Calculated properties

Y-Co-Zn compound YCoZn$_{2}$ [Cmcm]
functional: r2SCAN
Weiss constant θ: 303 K

double perovskite LiBa$_{2}$ReO$_{6}$
functional: HSE06
computed minimum vertical gap between the valence and conduction bands: 3.30 eV

calcium thallium iodide (CaTlI$_{3}$) [P2$_{1}$/m], 2D slab, 4-layer
functional: vdW-DF-cx
surface ionization potential: 5.8 eV

C$_{12}$H$_{8}$Br$_{2}$CoN$_{4}$ [Pnnm]
functional: r2SCAN+rVV10
⟨q$_{Bader}$⟩(Co): 1.18 e
⟨q$_{Bader}$⟩(C): 0.36 e
⟨q$_{Bader}$⟩(N): -1.30 e
⟨q$_{Bader}$⟩(H): 0.11 e
⟨q$_{Bader}$⟩(Br): -0.61 e

C$_{10}$H$_{8}$N$_{12}$O$_{2}$Zn$_{2}$ [C2/c]
functional: r2SCAN+rVV10
computed minimum vertical gap between the valence and conduction bands: 2.88 eV

Cs2Sb2B2O7 [P-3m1]
functional: r2SCAN
distance to the convex hull: 44 meV/atom
cohesion energy: 4.99 eV per atom
density: 4.86 g/cm³
formation energy per atom including spin-orbit coupling: -2.003 eV per atom

Cs3Sm2TmSe6 [No. 12]
functional: HSE06
remark: 4f levels left out
computed minimum vertical gap between the valence and conduction bands: 3.00 eV

Ca3WO6 [P21/c], (001) surface, ending in O over O and CaW, from the bulk band edges
functional: HSE06
surface ionization potential: 7.0 eV